At the DFT-r2SCAN level, Na2ScPaSe4 in P2/m shows a ħω_p of 1.10 eV, an rms Fermi velocity ⟨v_F²⟩^(1/2) of 1.82 ×10⁵ m/s, a ρ·λ of 77.4 ×10⁻¹⁶ Ω m², an ω_p,min of 0.18 eV, a max. plasma freq. of 1.56 eV and a ρλ product along the best axis of 41.2 ×10⁻¹⁶ Ω m².
According to DFT-r2SCAN, Mg4IrGe in C2/c has a 5d orbital population per Ir atom (occupied states) of 8.7, an Ir 5d-band center vs. E_F (occupied states) of -2.43 eV, a 4s orbital population per Ge atom (occupied states) of 1.8, a Ge 4s-band center vs. E_F (occupied states) of -8.63 eV, a 4p orbital population per Ge atom (occupied states) of 4.3 and a Ge 4p-band center vs. E_F (occupied states) of -2.59 eV.
At the MACE-MPA-0 (machine-learned potential) level, Cs2VOF5 in I4mm shows a minimum optical phonon frequency ω_min at the Γ point (imaginary modes negative) of 16.98 cm-1.
According to r2SCAN+rVV10, Be(BH4)2 in C2/c has an electron effective mass of 1.10 m0.
At the DFT-r2SCAN level, the Ba5V5O14(10-10) surface in P-3m1 (outermost layer O (out of Ba2VO2), subsurface Ba2VO2 and O, from the bulk band edges) shows a surface electron affinity (EA) of 2.7 eV.
According to r2SCAN+rVV10, the B2 TmTl(100)/L12 Ni3Si(110) interface, lattice match 2 has a work per unit area to separate the interface into two free surfaces of 4.64 J m⁻², a smallest cross-interface atomic separation of 2.53 Å and a Φ(TmTl) − Φ(Ni3Si) of -1.01 eV.
According to r2SCAN+rVV10 with HSE06 band edges, a missing selenium atom (v_Se) in Hg3Se2Cl2 in I2_13 (remark: further charges may be stable) has a zero-phonon energy for hole capture at a centre of charge -2 of 2.42 eV, a reorganisation energy λ for hole capture by a centre of charge -2 of 0.54 eV, an avg. phonon energy (h⁺ capture at q = -2) of 14 meV, a classical nonradiative hole-trapping barrier (defect charge -2 before capture) of 1.66 eV, an emission peak energy for radiative hole capture in charge state -2 of 1.89 eV and a FWHM at 300 K of the luminescence from hole capture by a centre of charge -2 of 0.40 eV.
According to a thermal average over PBEsol's bands (fitted to HSE06's, with spin-orbit coupling), Mg2ZnP2 in P3m1 has a m*_h,cond (HSE06 bands) of 0.443 m0.